| formula | space group | theory | result |
|---|---|---|---|
| Pd3Ga | I4/mcm | r2SCAN | ΔE_hull 15 meV/atom; crystal binding energy relative to isolated atoms 4.28 eV/atom; density of states at the Fermi level 0.50 per eV per atom; γ_bare 4.72 mJ/(mol K²); density ρ 10.95 g/cm³ |
| Ag4CuCl7 | Cm | r2SCAN+U+rVV10 | ΔE_hull 31 meV/atom; density of states at the Fermi level 0.52 per eV per atom; γ_bare 14.8 mJ/(mol K²); density ρ 4.98 g/cm³ |
| Rh5PdIn6 | Cmmm | r2SCAN | ΔE_hull 11 meV/atom; crystal binding energy relative to isolated atoms 4.32 eV/atom; density of states at the Fermi level 0.54 per eV per atom; γ_bare 15.4 mJ/(mol K²); density ρ 10.91 g/cm³ |
| Sr2NiRh | Amm2 | r2SCAN | ΔE_hull 43 meV/atom; crystal binding energy relative to isolated atoms 3.57 eV/atom; density of states at the Fermi level 0.43 per eV per atom; γ_bare 4.08 mJ/(mol K²); density ρ 5.27 g/cm³ |
| HfTa3B4 | Pmm2 | r2SCAN | ΔE_hull 1 meV/atom; crystal binding energy relative to isolated atoms 7.74 eV/atom; density of states at the Fermi level 0.21 per eV per atom; γ_bare 3.92 mJ/(mol K²); density ρ 13.69 g/cm³; SOC-corrected formation energy -0.869 eV/atom |
| Sc2Mg5Al | Amm2 | r2SCAN | ΔE_hull 49 meV/atom; crystal binding energy relative to isolated atoms 2.63 eV/atom; density of states at the Fermi level 0.58 per eV per atom; γ_bare 10.88 mJ/(mol K²); density ρ 2.30 g/cm³ |
| Sc6HfZr2 | C2/m | r2SCAN | ΔE_hull 39 meV/atom; crystal binding energy relative to isolated atoms 4.63 eV/atom; density of states at the Fermi level 1.16 per eV per atom; γ_bare 24.57 mJ/(mol K²); density ρ 4.82 g/cm³; SOC-corrected formation energy 0.027 eV/atom |
| CrTi4N5 | I4/mmm | r2SCAN | ΔE_hull 16 meV/atom; crystal binding energy relative to isolated atoms 6.33 eV/atom; density of states at the Fermi level 0.35 per eV per atom; γ_bare 8.2 mJ/(mol K²); density ρ 5.55 g/cm³ |
| YSc2Ga4 | I4/mmm | r2SCAN | ΔE_hull 54 meV/atom; crystal binding energy relative to isolated atoms 4.03 eV/atom; density of states at the Fermi level 0.65 per eV per atom; γ_bare 10.64 mJ/(mol K²); density ρ 5.45 g/cm³ |
| 6H-Ba3LuIr2O9 | - | r2SCAN | ΔE_hull 0.0 meV/atom; crystal binding energy relative to isolated atoms 5.72 eV/atom; density of states at the Fermi level 0.28 per eV per atom; γ_bare 9.9 mJ/(mol K²); density ρ 8.65 g/cm³; SOC-corrected formation energy -2.388 eV/atom |
| Sr3Pd2Sb4 | C2/m | r2SCAN+rVV10 | ΔE_hull 56 meV/atom; crystal binding energy relative to isolated atoms 3.80 eV/atom; density of states at the Fermi level 0.45 per eV per atom; γ_bare 9.54 mJ/(mol K²); density ρ 6.55 g/cm³; SOC-corrected formation energy -0.919 eV/atom |
| cubic perovskite EuPdH3 | - | r2SCAN | ΔE_hull 0.0 meV/atom; crystal binding energy relative to isolated atoms 3.25 eV/atom; density of states at the Fermi level 0.26 per eV per atom; γ_bare 3.00 mJ/(mol K²); density ρ 7.98 g/cm³ |
| NiAuZn2 | P4/mmm | r2SCAN | ΔE_hull 29 meV/atom; crystal binding energy relative to isolated atoms 2.97 eV/atom; density of states at the Fermi level 0.38 per eV per atom; γ_bare 3.60 mJ/(mol K²); density ρ 11.82 g/cm³; SOC-corrected formation energy -0.219 eV/atom |
| YPd2Ga | Pnma | r2SCAN | ΔE_hull 0.0 meV/atom; crystal binding energy relative to isolated atoms 4.71 eV/atom; density of states at the Fermi level 0.57 per eV per atom; γ_bare 5.36 mJ/(mol K²); density ρ 8.47 g/cm³ |
| Ca2MgRh2Sn3 | Cm | r2SCAN | ΔE_hull 38 meV/atom; crystal binding energy relative to isolated atoms 3.99 eV/atom; density of states at the Fermi level 0.42 per eV per atom; γ_bare 7.92 mJ/(mol K²); density ρ 6.25 g/cm³; SOC-corrected formation energy -0.669 eV/atom |
| Rh2TiAl | I4/mmm | r2SCAN | ΔE_hull 0.0 meV/atom; crystal binding energy relative to isolated atoms 5.87 eV/atom; density of states at the Fermi level 0.31 per eV per atom; γ_bare 2.96 mJ/(mol K²); density ρ 8.31 g/cm³ |
| Y2CoRhB2N2 | P-4m2 | r2SCAN | ΔE_hull 1 meV/atom; crystal binding energy relative to isolated atoms 6.27 eV/atom; density of states at the Fermi level 0.20 per eV per atom; γ_bare 3.76 mJ/(mol K²); density ρ 6.79 g/cm³ |
| Fe2NiPt | Pmmm | r2SCAN | ΔE_hull 28 meV/atom; crystal binding energy relative to isolated atoms 5.13 eV/atom; density of states at the Fermi level 0.61 per eV per atom; γ_bare 5.72 mJ/(mol K²); density ρ 12.01 g/cm³; SOC-corrected formation energy -0.213 eV/atom |
| Sr2NiAg | Amm2 | r2SCAN | ΔE_hull 110 meV/atom; crystal binding energy relative to isolated atoms 2.83 eV/atom; density of states at the Fermi level 0.52 per eV per atom; γ_bare 4.88 mJ/(mol K²); density ρ 4.97 g/cm³ |
| Zr4Co4Ge7 | I4/mmm | r2SCAN | ΔE_hull 0.0 meV/atom; crystal binding energy relative to isolated atoms 5.15 eV/atom; density of states at the Fermi level 0.44 per eV per atom; γ_bare 15.5 mJ/(mol K²); density ρ 8.11 g/cm³ |
| La13Al2 | P-1 | r2SCAN | ΔE_hull 39 meV/atom; crystal binding energy relative to isolated atoms 3.98 eV/atom; density of states at the Fermi level 1.11 per eV per atom; γ_bare 39.1 mJ/(mol K²); density ρ 5.97 g/cm³ |
| La8Co2Rh3 | C2/m | r2SCAN | ΔE_hull 87 meV/atom; crystal binding energy relative to isolated atoms 4.77 eV/atom; density of states at the Fermi level 0.53 per eV per atom; γ_bare 16.2 mJ/(mol K²); density ρ 6.72 g/cm³ |
| Sr2Ag7In | P-4m2 | r2SCAN | ΔE_hull 66 meV/atom; crystal binding energy relative to isolated atoms 2.79 eV/atom; density of states at the Fermi level 0.36 per eV per atom; γ_bare 8.6 mJ/(mol K²); density ρ 7.33 g/cm³ |
| CsTl2MnBr8 | P2/m | r2SCAN+U+rVV10 | ΔE_hull 116 meV/atom; density of states at the Fermi level 0.20 per eV per atom; γ_bare 5.6 mJ/(mol K²); density ρ 5.44 g/cm³; SOC-corrected formation energy -0.916 eV/atom |
| La3Ga3Ge2 | Cmcm | r2SCAN | ΔE_hull 68 meV/atom; crystal binding energy relative to isolated atoms 4.32 eV/atom; density of states at the Fermi level 0.50 per eV per atom; γ_bare 9.44 mJ/(mol K²); density ρ 6.43 g/cm³ |
| Ni4Pt5 | I4/mmm | r2SCAN | ΔE_hull 52 meV/atom; crystal binding energy relative to isolated atoms 5.30 eV/atom; density of states at the Fermi level 0.67 per eV per atom; γ_bare 14.13 mJ/(mol K²); density ρ 16.48 g/cm³; SOC-corrected formation energy -0.068 eV/atom |
| Pt2Cu5Al | Pbam | r2SCAN | ΔE_hull 9 meV/atom; crystal binding energy relative to isolated atoms 4.67 eV/atom; density of states at the Fermi level 0.24 per eV per atom; γ_bare 4.48 mJ/(mol K²); density ρ 12 g/cm³; SOC-corrected formation energy -0.357 eV/atom |
| Cs6NbF12 | R-3 | r2SCAN | ΔE_hull 100 meV/atom; crystal binding energy relative to isolated atoms 4.02 eV/atom; density of states at the Fermi level 0.43 per eV per atom; γ_bare 19.2 mJ/(mol K²); density ρ 3.40 g/cm³ |
| Ba4PuO5 | I4 | r2SCAN | ΔE_hull 26 meV/atom; crystal binding energy relative to isolated atoms 5.33 eV/atom; density of states at the Fermi level 0.30 per eV per atom; γ_bare 7.0 mJ/(mol K²); density ρ 7.23 g/cm³; SOC-corrected formation energy -2.769 eV/atom |
| CuHgUI6 | C2 | r2SCAN+rVV10 | ΔE_hull 96 meV/atom; crystal binding energy relative to isolated atoms 2.79 eV/atom; density of states at the Fermi level 0.17 per eV per atom; γ_bare 3.51 mJ/(mol K²); density ρ 6.22 g/cm³; SOC-corrected formation energy -0.593 eV/atom |
| Mg4Au2Ga5 | P2/m | r2SCAN | ΔE_hull 54 meV/atom; crystal binding energy relative to isolated atoms 2.80 eV/atom; density of states at the Fermi level 0.30 per eV per atom; γ_bare 7.8 mJ/(mol K²); density ρ 6.93 g/cm³; SOC-corrected formation energy -0.271 eV/atom |
| ScMg2Pd3 | Cmmm | r2SCAN | ΔE_hull 0.0 meV/atom; crystal binding energy relative to isolated atoms 4.09 eV/atom; density of states at the Fermi level 0.43 per eV per atom; γ_bare 6.06 mJ/(mol K²); density ρ 6.93 g/cm³ |